Task: estimate the PET-OMAD-S (machine-learned potential) result for Sc2CuAgSn2S6 in Cm.
Answer: unit cell volume (Z = 2) 487.9 Å³ and volume per atom 20.33 Å³